First-principles data

Q: What does r2SCAN, intrinsic part, bands filled at 300 K give for tetragonal In₄SbSe₃ (I4/mmm)?
A: The spin Hall conductivity in r2SCAN with the spin along its own flow is 86 ħ/e S/cm and the spin Hall conductivity in r2SCAN is 99 ħ/e S/cm.